| formula | symmetry | theory | remark | magnetic moment [μB/formula unit] |
|---|---|---|---|---|
| LaP5 | P21/m | r2SCAN meta-GGA | - | 0.00 |
| BaF₂ (barium fluoride) | P4/nmm | r2SCAN meta-GGA | - | 0.00 |
| B3O4F | Ama2 | r2SCAN meta-GGA | - | 0.00 |
| Rb3LaCe2Se6 | C2/m | r2SCAN+rVV10 | - | 0.00 |
| Tm4S3 | R-3m | r2SCAN meta-GGA | 4f moments left out | 0.00 |
| Ag₂Be₃O₄ | R-3m | r2SCAN meta-GGA | - | 0.00 |
| LaMg₄Cu | P-62m | r2SCAN meta-GGA | - | 0.00 |
| Sr₁₅BeCo₈Nb₈O₄₈ | P1 | r2SCAN+U | - | 0.00 |